According to Boltzmann equation in r²SCAN, CaV₂O₆ (calcium metavanadate) (No. 12) has a proportion of the phonon thermal conductivity due to interband tunnelling at 300 K in r2SCAN of 10.81 %, a κL anisotropy (max/min) at 300 K from the r²SCAN phonon BTE of 3.68, a smallest eigenvalue of the κL tensor at 300 K (r2SCAN-BTE) of 1.87 W m⁻¹ K⁻¹, a mean phonon Γ/ω (r2SCAN, 300 K) of 3.8 % and an average κL at 300 K (BTE, r2SCAN) of 4.06 W m⁻¹ K⁻¹.
At the Boltzmann equation in r²SCAN level, TaHfKRbON₃ (No. 61) shows a proportion of the phonon thermal conductivity due to interband tunnelling at 300 K in r2SCAN of 56 %, a κL anisotropy (max/min) at 300 K from the r²SCAN phonon BTE of 1.17, a smallest eigenvalue of the κL tensor at 300 K (r2SCAN-BTE) of 0.77 W m⁻¹ K⁻¹, a mean phonon Γ/ω (r2SCAN, 300 K) of 6.4 % and an average κL at 300 K (BTE, r2SCAN) of 0.85 W m⁻¹ K⁻¹.